Computed values

- MnBaAsO₆ in P312: r2SCAN+U mean Bader basin volume (Ba) 25.6 Å³, mean Bader basin volume (Mn) 6.5 Å³, mean Bader basin volume (As) 5.9 Å³, mean Bader basin volume (O) 14.1 Å³
- InScCa in Pnma: r2SCAN meta-GGA colour CIELAB (L*) 81, colour CIELAB (a*) -4, colour CIELAB (b*) 10, colour CIELAB (C*) 10